DFT (r2SCAN) predicts that Pd3Au2Cd (No. 164) has a formation energy of -0.27 eV per atom.
r2SCAN+rVV10 predicts that P-421m BaS3(100) on C2/m BiSe2(10-1) has a work of separation W_sep of 0.79 J/m2, a minimum interfacial distance of 2.84 Å and an interface dipole barrier of -0.65 eV.
DFT (r2SCAN) predicts that Na3RuO4 (No. 12) (at 600 K) has a heat-carrier mean free path (median) of 4.8 nm, a median group velocity vg of the heat carriers of 3.0 km s⁻¹ and a κ-weighted median phonon relaxation time of 1.5 ps.
r2SCAN+rVV10 predicts that Cs5SbO4F2 (Amm2) has a formation energy of -2.12 eV per atom.
hybrid DFT (HSE06) predicts that Li on the Cd site (Li_{Cd}) in Cd7ZnTe8 (No. 216) (site 24g at 0.0 0.25 0.25) has an acceptor ionization energy (0/-1) of 0.08 eV and a (0/-1) charge transition level below the CBM of 1.53 eV.
DFT (r2SCAN) predicts that Rb2ReF6 (No. 164) has a nearest-neighbour Re–F distance of 1.96 Å and a nearest-neighbour Rb–F distance of 2.92 Å.
DFT (r2SCAN) gives ZrPt8 (No. 139) (remark: metallic, and in good metals electrons carry most of the heat) a bulk modulus divided by modulus of rigidity of 3.00, a speed of longitudinal sound waves of 4.35 km s⁻¹, a shear-wave speed cs of 2.09 km s⁻¹, an average sound velocity of 2.35 km s⁻¹, a θD of 279 K and a minimum lattice thermal conductivity κ_min of 0.76 W m⁻¹ K⁻¹.
DFT (r2SCAN) gives Ba2Ag3Sn (No. 69) a 400–700 nm absorption cross section per volume of a sphere in water in the small-particle limit of 38 μm²/μm³ and a 700–1350 nm absorption cross section per volume of a sphere in water in the small-particle limit of 5.7 μm²/μm³.
DFT (r2SCAN) gives Eu2O2Te (No. 139) a DOS at EF with SOC of 1.12 per eV per atom.
sX-LDA gives PuOI (No. 129) a total magnetic moment per atom of 1.67 μ_B/atom.
r2SCAN+U predicts that ZnScVO4 (No. 12) has a slope of Eg versus pressure of -10.8 meV/GPa, a computed band gap volume deformation potential of 1.89 eV, a computed direct band gap deformation potential ∂Eg,dir/∂ln V of 1.27 eV, a relative change in magnetic moment per unit volumetric strain, (dM/M)/(dV/V) of 0.25 and a bulk modulus of elasticity of 174 GPa.
DFT (LDA) gives the (010) surface of NiSbAs (Pmn21) (9.8 Å film) a work function φ of 4.62 eV.
r2SCAN+U predicts that KV(SO4)2 (No. 148) has a √⟨u²⟩ per Cartesian component for K at 0 K of 0.070 Å, a √⟨u²⟩ per Cartesian component for V at 0 K of 0.042 Å, a √⟨u²⟩ per Cartesian component for S at 0 K of 0.043 Å and a √⟨u²⟩ per Cartesian component for O at 0 K of 0.062 Å.
DFT (r2SCAN) predicts that Ti4CoAu (No. 123) has an unsigned on-site spin magnetic moment (Ti, w/ SOC) of 0.12 Bohr magnetons, an unsigned on-site spin magnetic moment (Co, w/ SOC) of 1.22 Bohr magnetons and a total spin magnetic moment with spin-orbit coupling of 0.44 μB per formula unit.
hybrid DFT (HSE06) predicts that ZnTe (zinc telluride) has a clamped-ion dielectric permittivity ε(∞) of 7.33, a refractive index n of 2.71, a n_max − n_min of 0.000, a sub-gap reflectivity R of 0.212 and an electronic polarizability of 9.11 Å³ per formula unit. Experiment gives it an electronic permittivity of 7.3 (zincblende) and a refractive index of 2.79 (at 1000 nm, 298 K).
DFT (PBEsol) gives the (1 0 0) face of Ta3Mo (No. 51) (11.5 Å film) a specific surface energy of 2.77 J/m2.
DFT (PBEsol) gives SrAs2S6 (No. 162) a formation energy of -0.34 eV per atom.
DFT (r2SCAN) gives the (3 1 0) face of B2 RhBe a specific surface energy of 2.53 J/m2.
r2SCAN + spin-orbit coupling gives conduction electrons in BaCa2O3 (No. 164) a thermopower S with 1e+18 carriers/cm³ at 900 K of -687 μV/K, a thermopower S with 1e+19 carriers/cm³ at 900 K of -489 μV/K, a thermopower S with 1e+20 carriers/cm³ at 900 K of -294 μV/K and a thermopower S with 1e+21 carriers/cm³ at 900 K of -120 μV/K.
DFT (r2SCAN) gives Y9Sn4Se10 (No. 12) a total magnetic moment per atom of 0.00 μ_B/atom.
HSE06 + spin-orbit coupling gives Ca3SiO (No. 62) a thermopower S (undoped, a direction, 600 K) of 30 μV/K and a thermopower S (undoped, a direction, 900 K) of 49 μV/K.
r2SCAN+U gives Sr6FeIr2O12 (No. 12) a √⟨u²⟩ per Cartesian component for Sr at 298 K of 0.082 Å, a √⟨u²⟩ per Cartesian component for Fe at 298 K of 0.064 Å, a √⟨u²⟩ per Cartesian component for Ir at 298 K of 0.052 Å and a √⟨u²⟩ per Cartesian component for O at 298 K of 0.095 Å.
DFT (r2SCAN) gives RbSb(PO4)2 (No. 147) a computed Eg^dir (with SOC) of 4.23 eV.
r2SCAN+rVV10 gives LaAgSnTe3 (No. 63) a computed minimum vertical gap between the valence and conduction bands of 1.25 eV and a computed energy gap including spin-orbit interaction of 0.60 eV.
r2SCAN+rVV10 with HSE06 band edges predicts that P6/mmm YCu5(11-21)/P42/mnm TiO2(100) (remark: this method failed a lab check: a barrier's change between two metals on one substrate) has an n-type SBH of 0.472 eV and a p-type SBH of 2.90 eV.
r2SCAN+rVV10 gives Ba2MgZrS5 (No. 36) a bulk modulus divided by modulus of rigidity of 1.82, a speed of longitudinal sound waves of 4.54 km s⁻¹, a shear-wave speed cs of 2.56 km s⁻¹, an average sound velocity of 2.84 km s⁻¹, a θD of 288 K and a minimum lattice thermal conductivity κ_min of 0.62 W m⁻¹ K⁻¹.
DFT (r2SCAN) predicts that Sc5Ga2Sb (No. 140) has a mean net atomic charge of Sc from Bader analysis of 1.31 e, a mean net atomic charge of Ga from Bader analysis of -2.04 e and a mean net atomic charge of Sb from Bader analysis of -2.24 e.
CHGNet 0.3.0 (machine-learned potential) gives Mn2Ru5RhGa4 (Cm) (+2% biaxial strain in the (010) plane) (remark: not the ground state) a volume of 13.8 A^3/atom.
PBEsol+DMFT at 600 K with a U on the anions, paramagnetic, at long wavelengths gives Mn2V3O8 (No. 29) (double counting: following, bands: pbesol, kelvin: 600, wavelength: 633) a static electronic refractive index (DFT+DMFT) of 2.43.
PET-OMAD-S (machine-learned potential) predicts that BAl2P3 (No. 71) has a lowest zone-center optical phonon frequency (negative if imaginary) of -485.7 cm^-1.
DFT (r2SCAN) predicts that Mg6GaSn (Amm2) has a Mg–Mg nearest-neighbor distance of 3.06 Å, a nearest-neighbour Mg–Ga distance of 3.08 Å and a nearest-neighbour Mg–Sn distance of 3.11 Å.
PET-OMat-S (machine-learned potential) gives neutral antisite Sn on the Mg sublattice (Sn_{Mg}) in Mg2YSnN (No. 123) (30-atom cell, from the pure elements) a formation energy of 1.71 eV.